DFT results

[DFT (PBEsol)] Ti3Ga (Pmmn): volume of the unit cell (Z = 2) = 126.5 Å³, volume per atom = 15.82 Å³
[DFT-LDA] ScAuGe (P63mc): unit cell volume = 106.5 Å³, number of formula units Z = 2
[DFT (PBEsol)] Y₄FeZn₃ (P4/mmm): cell volume (Z = 1) = 167.5 Å³
[PET-OMat-S (machine-learned potential)] La₂ScAlO₆ (P4/mmm): volume of the conventional unit cell (10 atoms) = 123.2 Å³, volume per atom = 12.32 Å³
[HSE06 hybrid DFT] MgZn₃S₃Se (P3m1): unit cell volume = 171.3 Å³, number of formula units Z = 1, volume per atom = 21.41 Å³
[r2SCAN meta-GGA] Eu₃Sb₅O₁₂ (I-43m): unit-cell volume = 1298 Å³, number of atoms in the cell = 80
[DFT (PBEsol)] GaAl₂F₉ (P4/mmm): volume of the unit cell = 152.2 Å³, number of atoms in the cell = 12, volume per atom = 12.68 Å³
[DFT (PBEsol)] KMnBi (P4/nmm): unit cell volume = 176.6 Å³, number of formula units Z = 2
[r2SCAN+rVV10] Cs₃OI (Pm-3m): unit cell volume = 194.8 Å³, number of formula units Z = 1
[DFT (PBEsol)] KRbCd₂Sb₂Cl₁₂ (C2): cell volume V = 1129 Å³, number of formula units Z = 2
[PET-OMat-S (machine-learned potential)] Al₅P₄As (I-4m2): cell volume = 427.7 Å³, number of atoms in the cell = 20
[r2SCAN meta-GGA] Mn₂Au₅ (C2/m): volume of the unit cell (Z = 2) = 236.2 Å³
[DFT (PBEsol)] PtNi₃Ge₂Si₂ (Amm2): unit cell volume = 205.4 Å³, number of atoms in the cell = 16
[r2SCAN meta-GGA] SrPtZn₄ (P-6m2): conventional cell volume (Z = 1) = 109.7 Å³
[r2SCAN meta-GGA] CaPdIn₆ (P4/mmm): unit cell volume = 203.1 Å³, number of atoms in the cell = 8
[PET-MAD-S 1.6 (machine-learned potential)] ZrAgAl (P-62m): cell volume = 168.1 Å³, number of atoms in the cell = 9, volume per atom = 18.68 Å³